DFT results

r²SCAN predicts that LuV2Al20 (Fd-3m, cubic) has an imaginary dielectric function ε_2 (interband only) at 3 eV of 22 and an imaginary dielectric function ε_2 (interband only) at 5 eV of 7.4.
r2SCAN+rVV10 predicts that PuAs (Fm-3m, cubic) has an imaginary dielectric function ε_2 (interband only) at 3 eV of 7.0 and an imaginary dielectric function ε_2 (interband only) at 5 eV of 7.9.
r²SCAN predicts that Sc4Cu2AuAl (R-3m, rhombohedral) has an imaginary dielectric function ε_2 (interband only) at 0.5 eV of 63, an imaginary dielectric function ε_2 (interband only) at 0.75 eV of 33, an imaginary dielectric function ε_2 (interband only) at 1 eV of 21, an imaginary dielectric function ε_2 (interband only) at 1.25 eV of 16, an imaginary dielectric function ε_2 (interband only) at 1.5 eV of 13 and an imaginary dielectric function ε_2 (interband only) at 2 eV of 13.
r²SCAN gives Mg8AgAu2 (Immm, orthorhombic) an imaginary dielectric function ε_2 (interband only) at 0.5 eV of 92, an imaginary dielectric function ε_2 (interband only) at 0.75 eV of 51, an imaginary dielectric function ε_2 (interband only) at 1 eV of 31, an imaginary dielectric function ε_2 (interband only) at 1.25 eV of 21, an imaginary dielectric function ε_2 (interband only) at 1.5 eV of 18 and an imaginary dielectric function ε_2 (interband only) at 2 eV of 22.
r²SCAN predicts that Cu2AgAu4 (Pbam, orthorhombic) has an imaginary dielectric function ε_2 (interband only) at 0.5 eV of 33, an imaginary dielectric function ε_2 (interband only) at 0.75 eV of 39, an imaginary dielectric function ε_2 (interband only) at 1 eV of 27, an imaginary dielectric function ε_2 (interband only) at 1.25 eV of 16, an imaginary dielectric function ε_2 (interband only) at 1.5 eV of 9.9 and an imaginary dielectric function ε_2 (interband only) at 2 eV of 8.9.
r²SCAN gives D019 Fe3Sn an imaginary dielectric function ε_2 (interband only) at 0.5 eV of 65, an imaginary dielectric function ε_2 (interband only) at 0.75 eV of 41, an imaginary dielectric function ε_2 (interband only) at 1 eV of 25, an imaginary dielectric function ε_2 (interband only) at 1.25 eV of 18, an imaginary dielectric function ε_2 (interband only) at 1.5 eV of 16 and an imaginary dielectric function ε_2 (interband only) at 2 eV of 17.
r²SCAN predicts that Sc2AsO2 (I4/mmm, tetragonal) has an imaginary dielectric function ε_2 (interband only) at 0.5 eV of 4.7, an imaginary dielectric function ε_2 (interband only) at 0.75 eV of 1.1, an imaginary dielectric function ε_2 (interband only) at 1 eV of 0.46, an imaginary dielectric function ε_2 (interband only) at 1.25 eV of 0.28, an imaginary dielectric function ε_2 (interband only) at 1.5 eV of 0.25 and an imaginary dielectric function ε_2 (interband only) at 2 eV of 0.16.
r²SCAN gives Mg2Ni3Zn (R-3m) an imaginary dielectric function ε_2 (interband only) at 3 eV of 10 and an imaginary dielectric function ε_2 (interband only) at 5 eV of 4.2.
r²SCAN gives Sc6PdAs2S3 (C2/m, monoclinic) an imaginary dielectric function ε_2 (interband only) at 0.5 eV of 50, an imaginary dielectric function ε_2 (interband only) at 0.75 eV of 33, an imaginary dielectric function ε_2 (interband only) at 1 eV of 24, an imaginary dielectric function ε_2 (interband only) at 1.25 eV of 17, an imaginary dielectric function ε_2 (interband only) at 1.5 eV of 11 and an imaginary dielectric function ε_2 (interband only) at 2 eV of 8.4.
r²SCAN predicts that DyCu2In (Fm-3m, cubic) has an imaginary dielectric function ε_2 (interband only) at 3 eV of 13 and an imaginary dielectric function ε_2 (interband only) at 5 eV of 9.3.
r²SCAN gives Sr2IrPtN (P4/mmm) an imaginary dielectric function ε_2 (interband only) at 3 eV of 8.8 and an imaginary dielectric function ε_2 (interband only) at 5 eV of 3.8.
r²SCAN predicts that LiBaCu2P2 (P-3m1, trigonal) has an imaginary dielectric function ε_2 (interband only) at 0.5 eV of 23, an imaginary dielectric function ε_2 (interband only) at 0.75 eV of 13, an imaginary dielectric function ε_2 (interband only) at 1 eV of 9.1, an imaginary dielectric function ε_2 (interband only) at 1.25 eV of 7.8, an imaginary dielectric function ε_2 (interband only) at 1.5 eV of 6.5 and an imaginary dielectric function ε_2 (interband only) at 2 eV of 6.1.
r²SCAN gives Pt2Cu3Zn4 (C2/m) an imaginary dielectric function ε_2 (interband only) at 3 eV of 7.2 and an imaginary dielectric function ε_2 (interband only) at 5 eV of 6.8.
r²SCAN gives Mg5Sn2 (Ibam, orthorhombic) an imaginary dielectric function ε_2 (interband only) at 3 eV of 16 and an imaginary dielectric function ε_2 (interband only) at 5 eV of 2.4.
r²SCAN predicts that NbZnGaAl (I-4m2, tetragonal) has an imaginary dielectric function ε_2 (interband only) at 0.5 eV of 8.6, an imaginary dielectric function ε_2 (interband only) at 0.75 eV of 19, an imaginary dielectric function ε_2 (interband only) at 1 eV of 26, an imaginary dielectric function ε_2 (interband only) at 1.25 eV of 19, an imaginary dielectric function ε_2 (interband only) at 1.5 eV of 9.6 and an imaginary dielectric function ε_2 (interband only) at 2 eV of 18.
r²SCAN gives Mg2Al7 (P-31m) an imaginary dielectric function ε_2 (interband only) at 3 eV of 7.2 and an imaginary dielectric function ε_2 (interband only) at 5 eV of 1.3.
r²SCAN gives Ca4MgIn5 (P4/mmm, tetragonal) an imaginary dielectric function ε_2 (interband only) at 3 eV of 9.3 and an imaginary dielectric function ε_2 (interband only) at 5 eV of 4.1.
r²SCAN gives La2Ge5 (Cmmm, orthorhombic) an imaginary dielectric function ε_2 (interband only) at 0.5 eV of 57, an imaginary dielectric function ε_2 (interband only) at 0.75 eV of 52, an imaginary dielectric function ε_2 (interband only) at 1 eV of 36, an imaginary dielectric function ε_2 (interband only) at 1.25 eV of 32, an imaginary dielectric function ε_2 (interband only) at 1.5 eV of 25 and an imaginary dielectric function ε_2 (interband only) at 2 eV of 19.
r²SCAN predicts that NiRh3B2 (C2/m) has an imaginary dielectric function ε_2 (interband only) at 0.5 eV of 79, an imaginary dielectric function ε_2 (interband only) at 0.75 eV of 53, an imaginary dielectric function ε_2 (interband only) at 1 eV of 42, an imaginary dielectric function ε_2 (interband only) at 1.25 eV of 34, an imaginary dielectric function ε_2 (interband only) at 1.5 eV of 27 and an imaginary dielectric function ε_2 (interband only) at 2 eV of 17.
r2SCAN+rVV10 predicts that AgInTiTe3 (P21/m) has an imaginary dielectric function ε_2 (interband only) at 0.5 eV of 15, an imaginary dielectric function ε_2 (interband only) at 0.75 eV of 11, an imaginary dielectric function ε_2 (interband only) at 1 eV of 12, an imaginary dielectric function ε_2 (interband only) at 1.25 eV of 13, an imaginary dielectric function ε_2 (interband only) at 1.5 eV of 15 and an imaginary dielectric function ε_2 (interband only) at 2 eV of 19.
r²SCAN gives PdPt2Zn3 (P4/mmm, tetragonal) an imaginary dielectric function ε_2 (interband only) at 0.5 eV of 21, an imaginary dielectric function ε_2 (interband only) at 0.75 eV of 19, an imaginary dielectric function ε_2 (interband only) at 1 eV of 12, an imaginary dielectric function ε_2 (interband only) at 1.25 eV of 12, an imaginary dielectric function ε_2 (interband only) at 1.5 eV of 12 and an imaginary dielectric function ε_2 (interband only) at 2 eV of 13.
r²SCAN predicts that Ti4Nb3Bi (P4/mmm, tetragonal) has an imaginary dielectric function ε_2 (interband only) at 3 eV of 17 and an imaginary dielectric function ε_2 (interband only) at 5 eV of 12.
r²SCAN predicts that LaNi2PN (Cmcm, orthorhombic) has an imaginary dielectric function ε_2 (interband only) at 0.5 eV of 50, an imaginary dielectric function ε_2 (interband only) at 0.75 eV of 39, an imaginary dielectric function ε_2 (interband only) at 1 eV of 25, an imaginary dielectric function ε_2 (interband only) at 1.25 eV of 18, an imaginary dielectric function ε_2 (interband only) at 1.5 eV of 16 and an imaginary dielectric function ε_2 (interband only) at 2 eV of 12.
r2SCAN+rVV10 gives ordered Hg0.5Cd0.5Te0.5Se0.5 (R3m, rhombohedral) an imaginary dielectric function ε_2 (interband only) at 0.5 eV of 2.2, an imaginary dielectric function ε_2 (interband only) at 0.75 eV of 2.2, an imaginary dielectric function ε_2 (interband only) at 1 eV of 2.2, an imaginary dielectric function ε_2 (interband only) at 1.25 eV of 2.2, an imaginary dielectric function ε_2 (interband only) at 1.5 eV of 2.4 and an imaginary dielectric function ε_2 (interband only) at 2 eV of 4.1.
r²SCAN gives Pt15Zn4Sn (P4/mmm) an imaginary dielectric function ε_2 (interband only) at 0.5 eV of 90, an imaginary dielectric function ε_2 (interband only) at 0.75 eV of 47, an imaginary dielectric function ε_2 (interband only) at 1 eV of 38, an imaginary dielectric function ε_2 (interband only) at 1.25 eV of 31, an imaginary dielectric function ε_2 (interband only) at 1.5 eV of 31 and an imaginary dielectric function ε_2 (interband only) at 2 eV of 31.
r²SCAN gives Hf4PdGa3 (Pmm2, orthorhombic) an imaginary dielectric function ε_2 (interband only) at 0.5 eV of 76, an imaginary dielectric function ε_2 (interband only) at 0.75 eV of 53, an imaginary dielectric function ε_2 (interband only) at 1 eV of 44, an imaginary dielectric function ε_2 (interband only) at 1.25 eV of 29, an imaginary dielectric function ε_2 (interband only) at 1.5 eV of 18 and an imaginary dielectric function ε_2 (interband only) at 2 eV of 15.
r²SCAN gives La3Rh2Pt2Ge4 (Immm, orthorhombic) an imaginary dielectric function ε_2 (interband only) at 0.5 eV of 48, an imaginary dielectric function ε_2 (interband only) at 0.75 eV of 32, an imaginary dielectric function ε_2 (interband only) at 1 eV of 36, an imaginary dielectric function ε_2 (interband only) at 1.25 eV of 23, an imaginary dielectric function ε_2 (interband only) at 1.5 eV of 17 and an imaginary dielectric function ε_2 (interband only) at 2 eV of 12.
r²SCAN gives ordered La2ZnIn0.5Al0.5 (R-3m, rhombohedral) an imaginary dielectric function ε_2 (interband only) at 0.5 eV of 46, an imaginary dielectric function ε_2 (interband only) at 0.75 eV of 41, an imaginary dielectric function ε_2 (interband only) at 1 eV of 36, an imaginary dielectric function ε_2 (interband only) at 1.25 eV of 37, an imaginary dielectric function ε_2 (interband only) at 1.5 eV of 32 and an imaginary dielectric function ε_2 (interband only) at 2 eV of 24.
r²SCAN gives Ti2Ta3Ru (P6_3/mmc, hexagonal) an imaginary dielectric function ε_2 (interband only) at 0.5 eV of 67, an imaginary dielectric function ε_2 (interband only) at 0.75 eV of 55, an imaginary dielectric function ε_2 (interband only) at 1 eV of 51, an imaginary dielectric function ε_2 (interband only) at 1.25 eV of 50, an imaginary dielectric function ε_2 (interband only) at 1.5 eV of 47 and an imaginary dielectric function ε_2 (interband only) at 2 eV of 23.
r2SCAN+rVV10 predicts that LaY5Te6 (C2/m, monoclinic) has an imaginary dielectric function ε_2 (interband only) at 3 eV of 1.7 and an imaginary dielectric function ε_2 (interband only) at 5 eV of 9.1.
r²SCAN gives MnFe2Zn (P4/mmm, tetragonal) an imaginary dielectric function ε_2 (interband only) at 3 eV of 11 and an imaginary dielectric function ε_2 (interband only) at 5 eV of 6.9.
r²SCAN gives Ba3Ni2P4 (C2/m) an imaginary dielectric function ε_2 (interband only) at 0.5 eV of 23, an imaginary dielectric function ε_2 (interband only) at 0.75 eV of 16, an imaginary dielectric function ε_2 (interband only) at 1 eV of 11, an imaginary dielectric function ε_2 (interband only) at 1.25 eV of 8.4, an imaginary dielectric function ε_2 (interband only) at 1.5 eV of 7.9 and an imaginary dielectric function ε_2 (interband only) at 2 eV of 7.0.